Within PBEsol, NiAuCuIn (F-43m) is found to have a cell volume V of 232.3 Å³ and a number of atoms in the cell of 16.

Rb2MoCl4Br2 (I4/mmm) was studied in HISS, where its cell volume V equals 557.3 Å³ and its number of formula units Z equals 2.

Within r2SCAN+rVV10, Ag2HgSiO4 (Fmm2) is found to have a cell volume V of 451.5 Å³, a number of formula units Z of 4 and a volume per atom of 14.11 Å³.

Within HSE06, MgCd5S4Te2 (P3m1) is found to have a cell volume V of 338.6 Å³ and a number of atoms in the cell of 12.

Sr4CaCdAl14 (I-42m) was studied in PBEsol, where its cell volume V equals 923.2 Å³ and its number of atoms in the cell equals 40.

Within HSE06, Pb2CGe (R3m) is found to have a cell volume V (hexagonal axes) of 592.9 Å³, a number of atoms in the cell of 24 and a volume per atom of 24.70 Å³.

Within PBE+U, Eu4SrO5 (I4/m) is found to have a cell volume V of 347.2 Å³ and a number of atoms in the cell of 20.

AuBiF4 (Cmmm) was studied in rev-vdW-DF2, where its cell volume V equals 231.8 Å³, its number of formula units Z equals 2 and its volume per atom equals 19.32 Å³.

Within r2SCAN, TlNbTeO6 (Ima2) is found to have a cell volume V of 549.4 Å³ and a number of atoms in the cell of 36.

Within LDA, Li5BiO5 (C2/m) is found to have a cell volume V (Z = 2) of 230.2 Å³.

Within PBEsol, Hf6BSnSi (P-6) is found to have a cell volume V of 165.9 Å³ and a number of formula units Z of 1.

AsOF (Cc) was studied in HSE06+D3, where its cell volume V equals 208.7 Å³ and its number of atoms in the cell equals 12.

Within r2SCANh, Mg15CrS16 (I4/mmm) is found to have a cell volume V of 1126 Å³ and a number of atoms in the cell of 64.

Within r2SCAN, CsPN2 (Cmce) is found to have a cell volume V (32 atoms) of 582.4 Å³ and a volume per atom of 18.20 Å³.

TiNi2Pb (Fm-3m) was studied in MACE-MPA-0 (machine-learned potential), where its cell volume V (16 atoms) equals 243.3 Å³.

Within r2SCAN+U, NaMo2O4 (C2/c) is found to have a cell volume V of 368.8 Å³, a number of atoms in the cell of 28 and a volume per atom of 13.17 Å³.

Within MACE-MPA-0 (machine-learned potential), Nb6FeBi2 (P-62m) is found to have a cell volume V of 169.7 Å³ and a number of atoms in the cell of 9.

LiBiO3 (lithium bismuthate) (R-3c) was studied in PBE, where its cell volume V (hexagonal axes, 30 atoms) equals 372.0 Å³.

Within r2SCAN, Ti3NbZn2 (Cmmm) is found to have a cell volume V (Z = 4) of 384.7 Å³.

Within r2SCAN, BeGeN2 (Pna2_1) is found to have a cell volume V (Z = 4) of 147.0 Å³.

TiRh2In (Fm-3m) was studied in SG4, where its cell volume V (Z = 4) equals 244.6 Å³.

Within PBEsol, Ag6InSn (P4/mmm) is found to have a cell volume V of 143.8 Å³ and a number of formula units Z of 1.

Within HSE12, Fe2Pd (P-3m1) is found to have a cell volume V (6 atoms) of 83.86 Å³.

Y2Ge2O7 (yttrium pyrogermanate) (C2/m) was studied in PBEsol, where its cell volume V equals 308.1 Å³ and its number of formula units Z equals 2.